We ran r2SCAN on tetragonal MgNi₂IrC (space group P4/mmm, #123) and found that its average Bader volume per Mg atom is 5.3 Å³, its average Bader volume per Ni atom is 12.8 Å³, its average Bader volume per Ir atom is 20.4 Å³ and its average Bader volume per C atom is 7.8 Å³.
We ran r2SCAN on tetragonal La₂Pd₂O₅ (space group P4₂/m, #84) and found that its average Bader volume per La atom is 17.5 Å³, its average Bader volume per Pd atom is 16.1 Å³ and its average Bader volume per O atom is 11.9 Å³.
When orthorhombic K₃Mn₂Br₃Cl₄ (space group Immm, #71) is calculated with r2SCAN+U+rVV10, the average Bader volume per K atom is 22.9 Å³, the average Bader volume per Mn atom is 11.3 Å³, the average Bader volume per Br atom is 35.7 Å³ and the average Bader volume per Cl atom is 34.5 Å³.
We ran r2SCAN on Sr15Pd5O24 (space group C2) and found that its average Bader volume per Sr atom is 16.4 Å³, its average Bader volume per Pd atom is 12.1 Å³ and its average Bader volume per O atom is 13.9 Å³.
When Rb3La(PO4)2 (space group P-3m1) is calculated with r2SCAN, the average Bader volume per Rb atom is 26.0 Å³, the average Bader volume per La atom is 18.7 Å³, the average Bader volume per P atom is 2.8 Å³ and the average Bader volume per O atom is 17.6 Å³.
We ran r2SCAN on tetragonal SrCaY₂ (space group P4mm, #99) and found that its average Bader volume per Sr atom is 32.5 Å³, its average Bader volume per Ca atom is 30.5 Å³ and its average Bader volume per Y atom is 47.3 Å³.
When orthorhombic Ca₃Pd₅In₆ (space group Pmmn, #59) is calculated with r2SCAN, the average Bader volume per Ca atom is 14.4 Å³, the average Bader volume per Pd atom is 24.4 Å³ and the average Bader volume per In atom is 22.6 Å³.